hybrid DFT (HSE06) gives FeBPO₄(OH)₂ (space group No. 154) a magnitude of the largest Fe magnetic moment within atomic spheres of 3.53 μ_B. MACE-MPA-0 (machine-learned potential) predicts that LuInB₂O₆ (space group No. 148) has an elastic constant C44 of 61.76 GPa, a Poisson's ratio (Hill) of 0.301, a longitudinal acoustic velocity (polycrystalline average) of 6.144 km s⁻¹, an aggregate shear-wave velocity V_S of 3.277 km s⁻¹ and an elastic Debye temperature θ_D of 488.6 K. DFT (r2SCAN) predicts that AlAg₂ (space group No. 139) has a lowest optical-branch frequency at the BZ center (negative for an imaginary mode) of 119.7 cm^-1. DFT (PBEsol) predicts that ScZr₂Zn₆ (space group No. 191) has a B_0 of 106 GPa. hybrid DFT (HSE06) predicts that GeAsS₃ (space group No. 12) (lattice parameters set to SiAsS₃ values) has an E_onset (α = 10 μm⁻¹) of 2.684 eV, a reflectance R at λ = 589 nm of 30.37 %, a RI at 589 nm of 3.455, a RI at 193 nm of 1.931 and an extinction coefficient at 193 nm of 2.090. In the lab, GeAsS3 (amorphous) shows a refractive index of 2.3 (at 632.8 nm, after light exposure, film under 100 nm thick, spectrophotometry). HSE06 + spin-orbit coupling gives p-type carriers in Ag₂TiF₆ (space group No. 136) (remark: The holes are so heavy that they may hop rather than move in bands, which the calculation assumes) a thermoelectric power (TEP) at 300 K with doping of 1e+18 per cubic centimetre of 801 uV/K, a thermoelectric power (TEP) at 300 K with doping of 1e+19 per cubic centimetre of 603 uV/K, a thermoelectric power (TEP) at 300 K with doping of 1e+20 per cubic centimetre of 404 uV/K and a thermoelectric power (TEP) at 300 K with doping of 1e+21 per cubic centimetre of 208 uV/K. DFT (r2SCAN) predicts that MoO₃ (space group No. 33) has a Fröhlich α (electrons) of 1.83, a binding energy of the electron polaron of 137 meV, an electron-polaron mass m_pol of 0.94 m0 and an average longitudinal optical (LO) phonon energy of 75 meV. r2SCAN+rVV10 gives ordered BaSe₀.₈S₀.₂ (space group No. 71) a Ba a-axis RMS displacement at 298 K of 0.103 Å, an rms displacement of Ba along the b axis at 298 K of 0.105 Å, a root mean square atomic displacement (Ba, ∥ c, 298 K) of 0.103 Å, a Se a-axis RMS displacement at 298 K of 0.107 Å, an rms displacement of Se along the b axis at 298 K of 0.106 Å and a root mean square atomic displacement (Se, ∥ c, 298 K) of 0.107 Å. r2SCAN+rVV10 gives BiInTe (space group No. 62) (at T = 600 K) a frequency below which phonons contribute 50% of κ_L in 100 nm grains of 28 cm^-1 and a frequency below which phonons contribute 90% of κ_L in 100 nm grains of 52 cm^-1. r2SCAN+rVV10, against HSE06's band edges predicts that a B dopant on a C site in GeSi₁₄C₁₅ (space group No. 8) has a donor CTL below the CB minimum of 2.27 eV, an acceptor ionization energy of 1.08 eV, a trap depth of the deepest defect level, relative to the nearest band edge of 1.08 eV, an acceptor-related emission peak energy of 1.40 eV and a classical energy barrier to non-radiative capture at the defect of 1.49 eV. DFT (r2SCAN) predicts that TlMnPaO₆ (space group No. 149) has an abs(m_spin) on Mn (SOC) of 2.53 μ_B. DFT (r2SCAN) predicts that Ga₂Sn (space group No. 141) has a calculated band-gap energy of 0.00 eV. hybrid DFT (HSE06) gives the (100) face of MgSc₂Se₄ spinel (outermost layer half a layer of Mg, subsurface 2 Se, from the bulk band edges) a surface ionisation energy of 6.12 eV. r2SCAN+SOC gives the (110) face of LiMoOsAl (space group No. 216) (10.6 Å thick) a surface formation energy of 2.45 J/m2. r2SCAN with HSE06 band edges predicts that a Sr dopant on an Ag site in AgTaS₃ (space group No. 63) has a transition level ε(+/0) measured from the VBM of 0.36 eV and a donor ionization energy (+/0) of 0.03 eV. r2SCAN+rVV10 predicts that NaTl₂PSe₄ (space group No. 121) has a principal component of the electric field gradient at the sodium site of -1.00 ×10²¹ V/m², a (V_xx − V_yy)/V_zz at the Na site of 0.00, a Na quadrupolar coupling magnitude of 2.52 MHz, a highest ν_NQR(Na) of 1.26 MHz, a principal component of the electric field gradient at the thallium site of -13.7 ×10²¹ V/m² and a (V_xx − V_yy)/V_zz at the Tl site of 0.05. GW (G₀W₀@HSE06) predicts that zinc-blende CdS (space group No. 216) (uniaxial strain ε = -1.5% along [111]) has a calculated lowest direct band-gap energy E_dir of 2.458 eV. As measured, unstrained CdS (sphalerite, F-43m) has a band gap of 2.42 eV (298 K). DFT (r2SCAN) predicts that Fe₁₄CoGaGe₄ (space group No. 82) has a density of 8.27 g/cm^3, a formation energy with respect to competing phases of 51 meV atom⁻¹, an E_coh per atom of 4.47 eV atom⁻¹ and a density of states at the Fermi energy of 0.65 per eV per atom. DFT (r2SCAN) gives MgP₂ (space group No. 33) a Fröhlich α (electrons) of 0.464, a binding energy of the electron polaron of 19 meV, an electron-polaron mass m_pol of 0.70 m0, a Fröhlich electron-phonon coupling parameter for holes of 0.533, a binding energy of the hole polaron of 22 meV and a polaron mass for holes of 0.98 m0. DFT (r2SCAN) gives Na3ZnF6 (space group P21/c) a ΔH_f of -2.58 eV atom⁻¹. DFT (r2SCAN) gives ordered Ba₁.₅Ca₀.₅Si (space group No. 72) (at T = 300 K) a cubic anharmonic force as a percentage of the harmonic force at classical thermal displacements of 20, a percentage contribution of four-phonon processes to the scattering of heat-carrying phonons of 15 and a percentage of κ_lat carried by phonon coherences of 11. DFT (r2SCAN) predicts that an I dopant on a Cl site in AmOCl (space group No. 129) (1 out of 8) (remark: doubtful: it relaxed to a cell whose proportions differ from the given one's by over 8%) has a substitution energy of 1.62 eV. DFT (r2SCAN) gives TaMo₂B₄ (space group No. 71) a ΔH_f of -0.60 eV atom⁻¹. r2SCAN with HSE06 band edges gives Pr on Cs's site in CsOH·2H2O (space group Pca21) (site 4a at 0.08 0.06 0, in the growth that favours it most) (remark: further charges may be stable) a formation energy (charge +2, Fermi level at VBM) of -4.08 eV, a formation energy (charge +1, Fermi level at VBM) of 1.47 eV and a formation energy (charge 0, Fermi level at VBM) of 6.79 eV.